Calculated properties

NpOSe [P4/nmm], species: Se; DFT-r2SCAN; reaction energy for release of solid selenium 0.98 eV per Se atom; relative mass loss Δm/m<sub>0</sub> for the first Se removal step 5.9 %
potassium strontium bismuth selenide (K<sub>3</sub>Sr<sub>2</sub>Bi<sub>3</sub>Se<sub>8</sub>) [R-3m]; r2SCAN+rVV10 (remark: the crystal is unstable); reaction energy for release of solid selenium 1.05 eV per Se atom